{"compound": "ordered Ta0.5Nb0.5Co2", "space_group": "P-3m1", "method": "r²SCAN", "average DOS within approximately ±0.4 eV of the Fermi level [states/eV per atom]": 1.202, "spin polarization around the Fermi energy [%]": -15.92, "G_VRH [GPa]": 51.43, "c11 [GPa]": 272.8, "c12 [GPa]": 181.6, "c13 [GPa]": 121.5}